Formula  Symmetry  Method  Result
Rb4Hf4Ge3O16  Pc, no. 7  r²SCANh  total magnetic moment 0.00 μB per formula unit
BaSrRu2O6  P4/mmm, no. 123  r²SCAN+rVV10  total magnetic moment per formula unit 4.18 μB
HMnOI  Cmc21  DFT-HSE06  total magnetic moment 0.00 μB per formula unit
La2Mn2O3S2  I4/mmm, no. 139  TASK  net moment m per formula unit 0.00 μ_B